Calculated properties

Within HSE, the F<sub>O</sub>–Zr<sub>Ga</sub> center in beta-gallium sesquioxide (remark: shallow levels aren't counted) is found to have an only stable charge of 2 e.